Compound  Symmetry  Theory  Result
trigonal YInW₂O₈  #164  HSE06 hybrid DFT  cell volume 240.4 Å³; number of formula units Z 1
AgSbO3  C2/m  r2SCAN meta-GGA  cell volume 283.4 Å³; number of formula units Z 4; volume per atom 14.17 Å³
V4W  I4/m  r2SCAN+SOC  cell volume 137.7 Å³; number of formula units Z 2; volume per atom 13.77 Å³
triclinic Cd(SH)₂  #2  r2SCAN+rVV10  cell volume 183.4 Å³; number of formula units Z 2
orthorhombic sodium niobate  #38  DFT (PBEsol)  cell volume (10 atoms) 123.5 Å³
tetragonal Hf₈Ru₃Zn  #123  DFT (PBEsol)  cell volume 219.2 Å³; number of atoms in the cell 12
hexagonal Fe₂AsTe  #194  MACE-MPA-0 (machine-learned potential)  cell volume (Z = 2) 131.5 Å³
tetragonal BaZn₂Hf₂O₇  #139  r2SCAN meta-GGA  cell volume 305.5 Å³; number of formula units Z 2
orthorhombic AlNi  #65  DFT (PBEsol)  cell volume (Z = 6) 164.3 Å³
hexagonal Mn₅Ir  #189  MACE-MPA-0 (machine-learned potential)  cell volume 69.60 Å³; number of formula units Z 1
half-Heusler NaZnSb  F-43m  DFT-LDA  cell volume (12 atoms) 262.8 Å³; volume per atom 21.90 Å³
HgSc5Cr5F30  Amm2  r2SCAN+U  cell volume (82 atoms) 1241 Å³
monoclinic MnAlB  #12  PET-OMat-S (machine-learned potential)  cell volume (12 atoms) 126.0 Å³; volume per atom 10.50 Å³
InClF2  Imma  r2SCAN+rVV10  cell volume (16 atoms) 268.6 Å³
monoclinic Li₂In₂SiSe₆  #9  r2SCAN meta-GGA  cell volume (Z = 4) 1137 Å³; volume per atom 25.85 Å³
rhombohedral YCd₂AsO₆  #146  DFT (PBEsol)  cell volume (hexagonal axes, Z = 3) 361.2 Å³
Cu6In3Sc2GaO12  P-31m  MACE-MPA-0 (machine-learned potential)  cell volume 322.8 Å³; number of formula units Z 1
tetragonal NbV₅Ni₂  #115  r2SCAN meta-GGA  cell volume 105.0 Å³; number of formula units Z 1
tetragonal Ti₃Pd  #139  OFR2  cell volume 127.6 Å³; number of formula units Z 2
monoclinic InGaAlVAs₄  #6  r2SCAN+D3(BJ)  cell volume 191.9 Å³; number of formula units Z 1
tetragonal Fe₇Pt₂Pd₅  #123  PET-OMat-S (machine-learned potential)  cell volume 193.9 Å³; number of atoms in the cell 14
monoclinic Ag₄CoScO₄  #10  r2SCAN meta-GGA  cell volume 125.4 Å³; number of atoms in the cell 10
monoclinic Th₂NAsO  #8  DFT (PBEsol)  cell volume (Z = 8) 775.7 Å³
cubic ZrRhCuIn  #216  DFT (PBEsol)  cell volume 263.4 Å³; number of formula units Z 4
trigonal Hf₃S₅Se  #156  PBE+D3(BJ)  cell volume 197.7 Å³; number of atoms in the cell 9
hexagonal Ca₅Mg  #187  r2SCAN meta-GGA  cell volume (6 atoms) 240.4 Å³
rhombohedral LaPtSi₂  #166  r2SCAN meta-GGA  cell volume (hexagonal axes) 238.1 Å³; number of atoms in the cell 12
cubic CuIn₄  #221  DFT-LDA  cell volume 125.5 Å³; number of atoms in the cell 5
rhombohedral Fe(H₂PO₄)₃  #167  r2SCAN+U  cell volume (hexagonal axes, Z = 6) 1617 Å³
monoclinic CsAgPaSe₄  #11  r2SCAN+rVV10  cell volume 395.6 Å³; number of formula units Z 2; volume per atom 28.26 Å³
orthorhombic TiV₂C₂  #71  MS-B86bl  cell volume 111.4 Å³; number of formula units Z 2
zircon-type yttrium arsenate  #141  DFT-LDA  cell volume (Z = 4) 307.5 Å³; volume per atom 12.81 Å³